First-principles data

| compound | space group | theory | bulk modulus K [GPa] |
|---|---|---|---|
| SrMn2As2 | I4/mmm, no. 139 | r2SCAN | 51 |